RbC4N5 (P21/c)
functional: r2SCAN meta-GGA
formation enthalpy: 0.14 eV/atom

Zr₅Pb₃O (P6₃/mcm, No. 193)
functional: r2SCAN meta-GGA
formation enthalpy: -0.91 eV/atom